Task: estimate the GGA-PBEsol result for tetragonal RbLiH2Cl4 [No. 97].
Answer: cell volume 350.6 Å³ and number of formula units Z 2

Q: What does r²SCAN give for Nb5Ge [P-62m]?
A: The volume of the conventional unit cell (Z = 1) is 106.7 Å³.

Task: estimate the r²SCAN result for trigonal magnesium mercury fluoride (Mg2HgF6) [No. 162].
Answer: unit cell volume 114.2 Å³ and number of atoms in the cell 9

Q: What does GGA-PBE give for monoclinic zirconium niobium nickel germanide (ZrNbNi2Ge2) [No. 6]?
A: The unit cell volume is 272.3 Å³ and the number of formula units Z is 3.